NdOs4Sb12 | lab-measured | Sommerfeld coefficient 520 mJ/(mol K²)
UCu2Sn (P63/mmc, ZrPt2Al type, low-temperature C/T, lowest T or extrapolated to 0 K) | lab-measured | Sommerfeld coefficient 60 mJ/(mol K²)
CePt3Si | lab-measured | Sommerfeld coefficient 390 mJ/(mol K²)
Sb | lab-measured | Sommerfeld coefficient 0.11 mJ/(mol K²)
YNi2B2C (normal state, from 8 T data at 3.5-20 K) | lab-measured | Sommerfeld coefficient 19.74 mJ/(mol K²)
TiNi2Sn (Heusler) | lab-measured | Sommerfeld coefficient 6.88 mJ/(mol K²)
Th | lab-measured | Sommerfeld coefficient 4.08 mJ/(mol K²)
Ag | lab-measured | Sommerfeld coefficient 0.661 mJ/(mol K²)